Simulation summary

Calculations on a vacant H site in monoclinic C8H8Cu2N8 (P2_1/c, monoclinic) (position 4e, fractional coordinates 0.07, 0.01, 0.85, with the crystal's decomposition phases as atomic reservoirs) with r²SCAN+rVV10 with HSE06 band edges (remark: further charges may be stable) yield a formation energy at the VBM for charge state 0 of 1.55 eV and a formation energy at the VBM for charge state -1 of 4.26 eV.